{"formula": "La2Ni4Cu5", "sg": "Fmmm", "xc": "r2SCAN meta-GGA", "partial DOS of La 5d states at E_F per eV and La atom": 0.50, "partial DOS of La 4f states at E_F per eV and La atom": 0.046, "partial DOS of Ni 3d states at E_F per eV and Ni atom": 0.40, "partial DOS of Cu 3d states at E_F per eV and Cu atom": 0.10}
{"formula": "BaAgIn4", "sg": "Cmcm", "xc": "r2SCAN meta-GGA", "net magnetic moment μ [Bohr magnetons per atom]": 0.0}
{"formula": "HgCrSbCl6", "sg": "P312", "xc": "HSE06 hybrid DFT", "largest unsigned sphere-projected magnetic moment among chromium sites [μ_B]": 2.77}
{"formula": "FrCe2CuSe4", "sg": "Cmcm", "xc": "r2SCAN+rVV10", "occupation n_5d per Ce atom": 1.8, "occupation n_4f per Ce atom": 1.3, "normalized first moment of the occupied Ce 4f projected density of states about the VBM [eV]": -0.20, "occupation n_3d per Cu atom": 9.8, "normalized first moment of the occupied Cu 3d projected density of states about the VBM [eV]": -2.16, "occupation n_4p per Se atom": 4.7}